Q: What does r²SCAN+rVV10 give for In4Sb3As (P-43m)?
A: The phonon free energy Fph(50 K) is 22 meV per atom, the phonon free energy Fph(100 K) is 15 meV per atom, the phonon free energy Fph(200 K) is -13 meV per atom, the phonon free energy Fph(298 K) is -51 meV per atom, the phonon free energy Fph(600 K) is -214 meV per atom and the phonon free energy Fph(1000 K) is -490 meV per atom.

Q: What does HSE06 with spin–orbit coupling give for the Si1−xGex (x = 0.625)–Ge heterointerface, coherently strained to (001)-oriented Si0.5Ge0.5?
A: The conduction-band edge of Ge above that of Si0.375Ge0.625 is 0.136 eV, the valence-band edge of Si0.375Ge0.625 above that of Ge is -0.391 eV, the computed bandgap of Si0.375Ge0.625 is 0.936 eV and the computed bandgap of Ge is 0.681 eV.